Computed values

| Formula | Symmetry | Theory | Result |
|---|---|---|---|
| Sb(N3)3 (antimony(III) azide) | R-3 | the study of doping limits (r²SCAN+rVV10, against HSE06's band edges) | VBM-referenced Fermi energy at the hole-doping limit 2.96 eV; larger of the doping-limit offsets E_C − E_lim(n) and E_lim(p) − E_V 2.96 eV |
| Na2Ti3O7 (disodium trititanate) | P2_1/m | the study of doping limits (r²SCAN, against HSE06's band edges) | VBM-referenced Fermi energy at the hole-doping limit 1.99 eV; E_CBM − E_pin for n-type doping 0.44 eV |